Calculated properties

crystal	space group	method	hole effective mass in the ab plane [m_e]	m_h* along c [m_e]
LiGdTe₂	R-3m, #166	r²SCAN+rVV10	1.5	0.29